First-principles data

Crystal & Symmetry & Theory & Calculated least direct gap [eV] \\
\hline
ZrSnF$_6$ & #13 & HSE06 hybrid DFT & 5.03 \\
CrPSe$_3$ & #12 & HSE06 hybrid DFT & 0.97 \\